First-principles data

r2SCAN+SOC gives BaSrGaGeN in P21/m (remark: The undoped crystal's own electrons and holes change the coefficient by 10 μV/K or more up to 10¹⁹ per cm³ at 300 K, up to 10²⁰ at 600 K and up to 10²⁰ at 900 K, and the second set's often at heavier doping and lower temperature too. Those values hang on the gap, and on giving electrons and holes the same relaxation time. r2SCAN usually makes a gap too narrow. HSE06 gives these bands a gap of 0.37 eV) an intrinsic carrier concentration at 300 K of 2.7e+18 cm^-3, an intrinsic carrier concentration at 600 K of 2.1e+19 cm^-3 and an intrinsic carrier concentration at 900 K of 5.3e+19 cm^-3.